formula	space group	theory	layer electron affinity [eV]	layer thickness between outermost nuclei [Å]	layer strain when freed [%]	layer spacing in the crystal [Å]	shortest contact between layers [Å]
SrCaBiI	R-3m	r²SCAN+rVV10	3.32	11.49	-0.9	14.22	4.18